Computed values

Co₆Fe₃AlIn₂ (Immm) was studied in r2SCAN meta-GGA (remark: another spin order may be lower), where its net moment per formula unit equals 16.10 μB.

Within r2SCAN meta-GGA, TaSe₄ (Cccm) is found to have a net moment per formula unit of 0.00 μB.

NaVMoO₆ (P-1) was studied in r2SCAN meta-GGA, where its net moment per formula unit equals 0.00 μB.

Within N12, MnGe₄Te₅ (I4) (remark: not the ground state) is found to have a net moment per formula unit of 5.0 μB.

Within r2SCAN meta-GGA, LiZn₂AlS₄ (Pmn2₁) is found to have a net moment per formula unit of 0.00 μB.

Na₅Mg₁₀In₄GaTe₂₀ (I-4) was studied in r2SCAN+rVV10, where its net moment per formula unit equals 0.00 μB.

Within r2SCAN meta-GGA, TiO₂ (P321) is found to have a net moment per formula unit of 0.00 μB.

MgMnSc₄Se₈ (F-43m) was studied in DFT (PBE), where its net moment per formula unit equals 5.00 μB.

KBi₂ (P4/nmm) was studied in r2SCAN+rVV10, where its net moment per formula unit equals 0.00 μB.

Ni₆GeSi (P4/mmm) was studied in r2SCAN meta-GGA, where its net moment per formula unit equals 0.00 μB.

Within r2SCAN meta-GGA, ScTi3Mn8 (C2/m) (remark: the magnetic order is undecided) is found to have a net moment per formula unit of 7.57 μB.

LiTbCr₂O₈ (P-4n2) was studied in r2SCAN meta-GGA (remark: 4f moments left out), where its net moment per formula unit equals 0.00 μB.

VCuZn₂Ga₂ (P4/mmm) was studied in r2SCAN meta-GGA, where its net moment per formula unit equals 0.45 μB.

Within BLYP+SOC, Sc₅Co₄In (P4/mmm) (remark: doubtful) is found to have a net moment per formula unit of 1.29 μB.

LiMgSn₄ (I4/mcm) was studied in r2SCAN meta-GGA, where its net moment per formula unit equals 0.00 μB.

Within r2SCAN meta-GGA, Mn₂Au₆Zn (P4₂/mnm) is found to have a net moment per formula unit of 8.81 μB.

Within r2SCAN+rVV10, Cs₂GeSbAs (C2/m) is found to have a net moment per formula unit of 0.00 μB.

V₂B₂C (R-3m) was studied in r2SCAN meta-GGA, where its net moment per formula unit equals 0.00 μB.

MgSn3Si2Te8 (R-3m) was studied in r2SCAN+rVV10, where its net moment per formula unit equals 0.00 μB.

W3MnSe8 (R-3m) was studied in DFT-LDA (remark: another spin order may be lower), where its net moment per formula unit equals 2.28 μB.

Within r2SCAN+rVV10, C₁₂H₃₆Cl₁₂O₆S₆Tc₃ (P-1) (remark: another spin order may be lower) is found to have a net moment per formula unit of 9.0 μB.

Pd₂Be₉Zn (P-4m2) was studied in r2SCAN meta-GGA, where its net moment per formula unit equals 0.00 μB.

Within r2SCAN+rVV10, Na2SrCaHg2Bi2 (I-42d) is found to have a net moment per formula unit of 0.00 μB.

Within r2SCAN meta-GGA, Ti₃GaC (Pm-3m) is found to have a net moment per formula unit of 0.00 μB.